Computed values

palladium selenide (Pd₂₉Se₄) [P4̄2m]; r²SCAN+rVV10; unit cell volume (Z = 1) 535.3 Å³
altaite (PbTe); DFT (r2SCAN); unit cell volume 279.1 Å³; number of formula units Z 4
Bi₄Si₅O₁₄(AsO₄) [Pm]; hybrid DFT (HSE06); unit cell volume (Z = 1) 401.0 Å³
potassium silver copper telluride (KAgCu₂Te₂) [C2/m]; r²SCAN+rVV10; unit cell volume (Z = 4) 579.1 Å³; volume per atom 24.13 Å³
MnZn6Ga [Amm2]; DFT (r2SCAN); unit cell volume (16 atoms) 231.5 Å³
MgScAu [P-62m]; PET-OMat-S (machine-learned potential) (remark: doubtful: it relaxed to a cell whose proportions differ from the given one's by over 8%); unit cell volume 183.8 Å³; number of atoms in the cell 9; volume per atom 20.43 Å³
KY(TeO3)2 [Pnma]; SCAN; unit cell volume (Z = 4) 694.4 Å³; volume per atom 17.36 Å³
AgSbTe [Pnma]; DFT (r2SCAN); unit cell volume (Z = 4) 399.8 Å³
KAlSeTe [P2221]; PET-OMat-S (machine-learned potential); unit cell volume (16 atoms) 540.3 Å³; volume per atom 33.77 Å³
lanthanum magnesium aluminum telluride (LaMgAlTe₄) [I222]; DFT (r2SCAN); unit cell volume (Z = 2) 454.2 Å³
IBr [P2₁/c]; rVV10; unit cell volume 584.4 Å³; number of atoms in the cell 16; volume per atom 36.52 Å³
Cs₄Cr₃Br₂Cl₁₀ [Cm]; r²SCAN+U; unit cell volume 1108 Å³; number of formula units Z 2; volume per atom 29.16 Å³
iridium boride (Ir₂B) [Pnnm]; DFT (r2SCAN); unit cell volume 74.23 Å³; number of formula units Z 2; volume per atom 12.37 Å³
Mn3Pd7 [C2/m]; DFT (r2SCAN); unit cell volume 297.8 Å³; number of atoms in the cell 20
Na2CuAlAs2 [P-4m2]; DFT (r2SCAN); unit cell volume (Z = 1) 115.4 Å³
ScCu₂ intermetallic [P6/mmm]; DFT (r2SCAN); unit cell volume (3 atoms) 46.41 Å³